First-principles data

V$_{3}$O$_{4}$F$_{2}$ in C2/m was studied in r²SCAN+U, where its ⟨V$_{Bader}$⟩(V) equals 7.7 Å^3, its ⟨V$_{Bader}$⟩(O) equals 12.5 Å^3 and its ⟨V$_{Bader}$⟩(F) equals 11.7 Å^3.
Within r²SCAN+rVV10, elpasolite Cs2AgInCl6 is found to have a ⟨V$_{Bader}$⟩(Cs) of 36.6 Å^3, a ⟨V$_{Bader}$⟩(Ag) of 18.2 Å^3, a ⟨V$_{Bader}$⟩(In) of 13.5 Å^3 and a ⟨V$_{Bader}$⟩(Cl) of 29.7 Å^3.
Within r²SCAN+rVV10, Ba8BiSb3Br4 in R-3m is found to have a ⟨V$_{Bader}$⟩(Ba) of 31.4 Å^3, a ⟨V$_{Bader}$⟩(Bi) of 60.5 Å^3, a ⟨V$_{Bader}$⟩(Sb) of 59.0 Å^3 and a ⟨V$_{Bader}$⟩(Br) of 44.9 Å^3.
Within r²SCAN+rVV10, Rb$_{2}$Hg$_{2}$Bi in Immm is found to have a ⟨V$_{Bader}$⟩(Rb) of 29.4 Å^3, a ⟨V$_{Bader}$⟩(Hg) of 36.5 Å^3 and a ⟨V$_{Bader}$⟩(Bi) of 49.8 Å^3.
ScIrSn in P-62m was studied in DFT-r2SCAN, where its ⟨V$_{Bader}$⟩(Sc) equals 10.7 Å^3, its ⟨V$_{Bader}$⟩(Ir) equals 25.5 Å^3 and its ⟨V$_{Bader}$⟩(Sn) equals 20.2 Å^3.
Within DFT-r2SCAN, ordered LiTa$_{0.5}$Nb$_{0.5}$IrAl in P$\bar{4}$m2 is found to have a ⟨V$_{Bader}$⟩(Li) of 3.0 Å^3, a ⟨V$_{Bader}$⟩(Ta) of 15.2 Å^3, a ⟨V$_{Bader}$⟩(Nb) of 14.8 Å^3, a ⟨V$_{Bader}$⟩(Ir) of 32.0 Å^3 and a ⟨V$_{Bader}$⟩(Al) of 7.7 Å^3.
Within DFT-r2SCAN, Y$_{6}$SnAs$_{2}$S$_{3}$ in C2/m is found to have a ⟨V$_{Bader}$⟩(Y) of 15.9 Å^3, a ⟨V$_{Bader}$⟩(Sn) of 38.0 Å^3, a ⟨V$_{Bader}$⟩(As) of 33.1 Å^3 and a ⟨V$_{Bader}$⟩(S) of 29.2 Å^3.
La$_{3}$AgSn$_{3}$ in C2/m was studied in DFT-r2SCAN, where its ⟨V$_{Bader}$⟩(La) equals 26.1 Å^3, its ⟨V$_{Bader}$⟩(Ag) equals 24.7 Å^3 and its ⟨V$_{Bader}$⟩(Sn) equals 35.1 Å^3.
SiPI in Pca21 was studied in r²SCAN+rVV10, where its ⟨V$_{Bader}$⟩(Si) equals 9.4 Å^3, its ⟨V$_{Bader}$⟩(P) equals 29.7 Å^3 and its ⟨V$_{Bader}$⟩(I) equals 46.3 Å^3.
Zr$_{3}$NiAu$_{2}$Zn$_{3}$ in P$\bar{6}$2m was studied in DFT-r2SCAN, where its ⟨V$_{Bader}$⟩(Zr) equals 14.3 Å^3, its ⟨V$_{Bader}$⟩(Ni) equals 16.0 Å^3, its ⟨V$_{Bader}$⟩(Au) equals 25.3 Å^3 and its ⟨V$_{Bader}$⟩(Zn) equals 15.5 Å^3.
La$_{2}$Ag$_{2}$Ga$_{3}$ in C2/m was studied in DFT-r2SCAN, where its ⟨V$_{Bader}$⟩(La) equals 23.7 Å^3, its ⟨V$_{Bader}$⟩(Ag) equals 23.4 Å^3 and its ⟨V$_{Bader}$⟩(Ga) equals 20.8 Å^3.
Ni2TaAl in P63/mmc was studied in DFT-r2SCAN, where its ⟨V$_{Bader}$⟩(Ni) equals 16.4 Å^3, its ⟨V$_{Bader}$⟩(Ta) equals 14.3 Å^3 and its ⟨V$_{Bader}$⟩(Al) equals 6.0 Å^3.
Within r²SCAN+rVV10, HgTl$_{2}$Te in R$\bar{3}$m is found to have a ⟨V$_{Bader}$⟩(Hg) of 30.6 Å^3, a ⟨V$_{Bader}$⟩(Tl) of 28.9 Å^3 and a ⟨V$_{Bader}$⟩(Te) of 39.9 Å^3.
Ca$_{5}$Y$_{3}$Mn$_{3}$Ti$_{5}$O$_{24}$ in P1 was studied in r²SCAN+U, where its ⟨V$_{Bader}$⟩(Ca) equals 11.3 Å^3, its ⟨V$_{Bader}$⟩(Y) equals 12.0 Å^3, its ⟨V$_{Bader}$⟩(Mn) equals 7.5 Å^3, its ⟨V$_{Bader}$⟩(Ti) equals 6.7 Å^3 and its ⟨V$_{Bader}$⟩(O) equals 12.5 Å^3.
Ho$_{8}$CoIn$_{3}$ in P6$_{3}$mc was studied in DFT-r2SCAN, where its ⟨V$_{Bader}$⟩(Ho) equals 20.8 Å^3, its ⟨V$_{Bader}$⟩(Co) equals 31.0 Å^3 and its ⟨V$_{Bader}$⟩(In) equals 39.9 Å^3.
K3Ca2NpO6 in C2/m was studied in r²SCAN+U, where its ⟨V$_{Bader}$⟩(K) equals 18.7 Å^3, its ⟨V$_{Bader}$⟩(Ca) equals 12.1 Å^3, its ⟨V$_{Bader}$⟩(Np) equals 15.4 Å^3 and its ⟨V$_{Bader}$⟩(O) equals 16.2 Å^3.
Within DFT-r2SCAN, WCo$_{2}$Ni$_{6}$ in C2/m is found to have a ⟨V$_{Bader}$⟩(W) of 13.2 Å^3, a ⟨V$_{Bader}$⟩(Co) of 10.6 Å^3 and a ⟨V$_{Bader}$⟩(Ni) of 10.8 Å^3.
Ca$_{3}$ZnGa$_{3}$ in C2/m was studied in DFT-r2SCAN, where its ⟨V$_{Bader}$⟩(Ca) equals 15.6 Å^3, its ⟨V$_{Bader}$⟩(Zn) equals 22.7 Å^3 and its ⟨V$_{Bader}$⟩(Ga) equals 32.5 Å^3.
Within r²SCAN+rVV10, Tb16B4Br23 in C2/m is found to have a ⟨V$_{Bader}$⟩(Tb) of 17.7 Å^3, a ⟨V$_{Bader}$⟩(B) of 23.2 Å^3 and a ⟨V$_{Bader}$⟩(Br) of 35.9 Å^3.
Sc$_{6}$AsS$_{4}$ in Cmcm was studied in DFT-r2SCAN, where its ⟨V$_{Bader}$⟩(Sc) equals 12.2 Å^3, its ⟨V$_{Bader}$⟩(As) equals 32.6 Å^3 and its ⟨V$_{Bader}$⟩(S) equals 24.5 Å^3.
CaZr2Zn3 in P4/mmm was studied in DFT-r2SCAN, where its ⟨V$_{Bader}$⟩(Ca) equals 14.8 Å^3, its ⟨V$_{Bader}$⟩(Zr) equals 17.3 Å^3 and its ⟨V$_{Bader}$⟩(Zn) equals 23.5 Å^3.
Ca$_{3}$Au$_{2}$Ga$_{4}$ in C2/m was studied in DFT-r2SCAN, where its ⟨V$_{Bader}$⟩(Ca) equals 13.7 Å^3, its ⟨V$_{Bader}$⟩(Au) equals 30.6 Å^3 and its ⟨V$_{Bader}$⟩(Ga) equals 22.8 Å^3.
AgCuGe$_{2}$Te$_{4}$ in Fmm2 was studied in r²SCAN+rVV10, where its ⟨V$_{Bader}$⟩(Ag) equals 24.1 Å^3, its ⟨V$_{Bader}$⟩(Cu) equals 16.9 Å^3, its ⟨V$_{Bader}$⟩(Ge) equals 22.4 Å^3 and its ⟨V$_{Bader}$⟩(Te) equals 35.5 Å^3.
V$_{6}$NiPd in Pm$\bar{3}$ was studied in DFT-r2SCAN, where its ⟨V$_{Bader}$⟩(V) equals 11.5 Å^3, its ⟨V$_{Bader}$⟩(Ni) equals 16.3 Å^3 and its ⟨V$_{Bader}$⟩(Pd) equals 19.8 Å^3.